* La<sub>8</sub>RuPd<sub>2</sub>C [P2/m, monoclinic]: DFT-r2SCAN E above hull 93 meV per atom, cohesive energy 4.81 eV per atom, density of states at the Fermi level 0.90 per eV per atom, bare electronic specific heat coefficient γ 25.4 mJ/(mol K²), density ρ 6.21 g cm⁻³
* Ni15IrGe4 [P4/mmm]: DFT-r2SCAN E above hull 28 meV per atom, cohesive energy 4.79 eV per atom, density of states at the Fermi level 0.72 per eV per atom, bare electronic specific heat coefficient γ 33.8 mJ/(mol K²), density ρ 10.13 g cm⁻³, SOC-corrected formation energy -0.172 eV per atom
* HfCu<sub>2</sub>Ga<sub>2</sub> [I4/mmm, tetragonal]: DFT-r2SCAN E above hull 82 meV per atom, cohesive energy 4.23 eV per atom, density of states at the Fermi level 0.34 per eV per atom, bare electronic specific heat coefficient γ 4.00 mJ/(mol K²), density ρ 9.77 g cm⁻³, SOC-corrected formation energy -0.261 eV per atom
* Hf4NbIr3 [I4/mmm]: DFT-r2SCAN E above hull 40 meV per atom, cohesive energy 7.46 eV per atom, density of states at the Fermi level 0.42 per eV per atom, bare electronic specific heat coefficient γ 7.84 mJ/(mol K²), density ρ 16.27 g cm⁻³, SOC-corrected formation energy -0.805 eV per atom
* Ti2Cu2AuZn2 [R-3m]: DFT-r2SCAN E above hull 84 meV per atom, cohesive energy 3.56 eV per atom, density of states at the Fermi level 0.33 per eV per atom, bare electronic specific heat coefficient γ 5.39 mJ/(mol K²), density ρ 9.16 g cm⁻³, SOC-corrected formation energy -0.207 eV per atom
* YMnIrSi2 [I-4m2]: DFT-r2SCAN E above hull 0.0 meV per atom, cohesive energy 5.72 eV per atom, density of states at the Fermi level 0.30 per eV per atom, bare electronic specific heat coefficient γ 3.60 mJ/(mol K²), density ρ 7.98 g cm⁻³, SOC-corrected formation energy -0.951 eV per atom
* CrPd<sub>15</sub>Sb<sub>4</sub> [P4/mmm, tetragonal]: DFT-r2SCAN E above hull 45 meV per atom, cohesive energy 4.09 eV per atom, density of states at the Fermi level 0.41 per eV per atom, bare electronic specific heat coefficient γ 19.6 mJ/(mol K²), density ρ 11.09 g cm⁻³, SOC-corrected formation energy -0.322 eV per atom
* Ho<sub>2</sub>Au [Pnma, orthorhombic]: DFT-r2SCAN (remark: 4f levels left out) E above hull 0.0 meV per atom, density of states at the Fermi level 0.83 per eV per atom, bare electronic specific heat coefficient γ 5.88 mJ/(mol K²), density ρ 11.46 g cm⁻³, SOC-corrected formation energy -0.756 eV per atom
* Sr<sub>3</sub>Ge<sub>5</sub> [Cmcm, orthorhombic]: DFT-r2SCAN E above hull 35 meV per atom, cohesive energy 3.67 eV per atom, density of states at the Fermi level 0.41 per eV per atom, bare electronic specific heat coefficient γ 7.76 mJ/(mol K²), density ρ 5.05 g cm⁻³
* AgPt2F11 [I4/mcm]: DFT-r2SCAN E above hull 59 meV per atom, cohesive energy 3.06 eV per atom, density of states at the Fermi level 0.68 per eV per atom, bare electronic specific heat coefficient γ 22.4 mJ/(mol K²), density ρ 5.76 g cm⁻³, SOC-corrected formation energy -1.392 eV per atom
* Tl<sub>9</sub>AmSe<sub>6</sub> [I4/m, tetragonal]: r2SCAN+rVV10 E above hull 11 meV per atom, cohesive energy 3.14 eV per atom, density of states at the Fermi level 0.09 per eV per atom, bare electronic specific heat coefficient γ 3.5 mJ/(mol K²), density ρ 9.27 g cm⁻³, SOC-corrected formation energy -0.583 eV per atom
* BaYIn<sub>2</sub> [P4/mmm, tetragonal]: DFT-r2SCAN E above hull 24 meV per atom, cohesive energy 3.32 eV per atom, density of states at the Fermi level 0.62 per eV per atom, bare electronic specific heat coefficient γ 5.84 mJ/(mol K²), density ρ 5.91 g cm⁻³